First-principles data

Q: What does r²SCAN give for CuLiF2 (R-3m)?
A: The unit cell volume (hexagonal axes, Z = 3) is 124.3 Å³.

Q: What does r2SCAN+rVV10 give for HfCuTlSe3 (Cmcm)?
A: The unit-cell volume (24 atoms) is 557.3 Å³ and the volume per atom is 23.22 Å³.